Simulation summary

When Mg2ScCr3S8 in R-3m (300 K) is calculated with r2SCAN meta-GGA, the a-axis phonon thermal conductivity κ_ph is 15 W/m-K, the LTC along the b-axis is 15 W/m-K and the κ_L along c is 15 W/m-K.
When ErAsSe in Pnma (at 300 K) is calculated with r2SCAN meta-GGA (remark: metallic, and in good metals electrons carry most of the heat; the lattice part leaves out scattering by electrons, so may be too high), the a-axis phonon thermal conductivity κ_ph is 2.4 W/m-K, the LTC along the b-axis is 7.7 W/m-K and the κ_L along c is 6.8 W/m-K.
We ran r2SCAN+U on Sr2FePtO6 in P21/c (300 K) and found that its a-axis phonon thermal conductivity κ_ph is 2.6 W/m-K, its LTC along the b-axis is 2.8 W/m-K and its κ_L along c is 2.4 W/m-K.
We ran r2SCAN+rVV10 on AuAsS in Pca21 (600 K) and found that its a-axis phonon thermal conductivity κ_ph is 0.89 W/m-K, its LTC along the b-axis is 9.0 W/m-K and its κ_L along c is 7.4 W/m-K.
We ran r2SCAN meta-GGA on 1111-type CaFeAsF (300 K) and found that its a-axis phonon thermal conductivity κ_ph is 8.7 W/m-K, its LTC along the b-axis is 8.7 W/m-K and its κ_L along c is 3.9 W/m-K.
When Ca3Mn2Si4O14 in C2/c (600 K) is calculated with r2SCAN+U, the lattice thermal conductivity is 1.5 W/m-K, the isotope-pure lattice thermal conductivity (LTC) is 1.5 W/m-K, the κ_lat (grain size 100 nm) is 1.5 W/m-K, the lattice thermal diffusivity is 0.49 mm²/s, the C_V/V is 3.10 MJ/(m³ K) and the heat-capacity-weighted anharmonic phonon linewidth as a percentage of frequency is 5.7.
We ran r2SCAN meta-GGA on SnGeMoO6 in P42nm (300 K) and found that its lattice thermal conductivity is 11 W/m-K, its isotope-pure lattice thermal conductivity (LTC) is 11 W/m-K, its κ_lat (grain size 100 nm) is 7.5 W/m-K, its lattice thermal diffusivity is 3.9 mm²/s, its C_V/V is 2.80 MJ/(m³ K) and its heat-capacity-weighted anharmonic phonon linewidth as a percentage of frequency is 1.8.
We ran r2SCAN meta-GGA on In2WO6 in P42/mnm (600 K) and found that its lattice thermal conductivity is 5.6 W/m-K, its isotope-pure lattice thermal conductivity (LTC) is 5.6 W/m-K, its κ_lat (grain size 100 nm) is 4.3 W/m-K, its lattice thermal diffusivity is 1.8 mm²/s, its C_V/V is 3.11 MJ/(m³ K) and its heat-capacity-weighted anharmonic phonon linewidth as a percentage of frequency is 5.3.
We ran r2SCAN meta-GGA on CaFe2O4-type BaLa2O4 (300 K) and found that its lattice thermal conductivity is 1.9 W/m-K, its isotope-pure lattice thermal conductivity (LTC) is 1.9 W/m-K, its κ_lat (grain size 100 nm) is 1.6 W/m-K, its lattice thermal diffusivity is 0.90 mm²/s, its C_V/V is 2.06 MJ/(m³ K) and its heat-capacity-weighted anharmonic phonon linewidth as a percentage of frequency is 5.3.
When BaPt4As6 in C2/c (600 K) is calculated with r2SCAN meta-GGA, the a-axis phonon thermal conductivity κ_ph is 4.4 W/m-K, the LTC along the b-axis is 4.7 W/m-K and the κ_L along c is 4.0 W/m-K.
We ran r2SCAN+U on Ba3Fe3NbSi2O14 in P321 (600 K) and found that its lattice thermal conductivity is 1.4 W/m-K, its isotope-pure lattice thermal conductivity (LTC) is 1.4 W/m-K, its κ_lat (grain size 100 nm) is 1.3 W/m-K, its lattice thermal diffusivity is 0.53 mm²/s, its C_V/V is 2.60 MJ/(m³ K) and its heat-capacity-weighted anharmonic phonon linewidth as a percentage of frequency is 6.9.
We ran r2SCAN meta-GGA on Ba4GaSbO8 in Cmmm (300 K) and found that its lattice thermal conductivity is 3.9 W/m-K, its isotope-pure lattice thermal conductivity (LTC) is 3.9 W/m-K, its κ_lat (grain size 100 nm) is 2.7 W/m-K, its lattice thermal diffusivity is 1.8 mm²/s, its C_V/V is 2.22 MJ/(m³ K) and its heat-capacity-weighted anharmonic phonon linewidth as a percentage of frequency is 2.5.
We ran r2SCAN+U on Rb3Sr2UO6 in C2/m (at 300 K) and found that its a-axis phonon thermal conductivity κ_ph is 3.4 W/m-K, its LTC along the b-axis is 3.0 W/m-K and its κ_L along c is 2.6 W/m-K.
We ran r2SCAN+rVV10 on ZrP2S7 in Fddd (300 K) and found that its a-axis phonon thermal conductivity κ_ph is 1.5 W/m-K, its LTC along the b-axis is 2.0 W/m-K and its κ_L along c is 2.6 W/m-K.
We ran r2SCAN+rVV10 on Sr4TeSe3 in P2/c (300 K) and found that its lattice thermal conductivity is 6.1 W/m-K, its isotope-pure lattice thermal conductivity (LTC) is 6.2 W/m-K, its κ_lat (grain size 100 nm) is 4.0 W/m-K, its lattice thermal diffusivity is 4.9 mm²/s, its C_V/V is 1.26 MJ/(m³ K) and its heat-capacity-weighted anharmonic phonon linewidth as a percentage of frequency is 0.83.
We ran r2SCAN meta-GGA on SrBi2O6 in P63/mcm (600 K) and found that its a-axis phonon thermal conductivity κ_ph is 3.4 W/m-K, its LTC along the b-axis is 3.4 W/m-K and its κ_L along c is 1.7 W/m-K.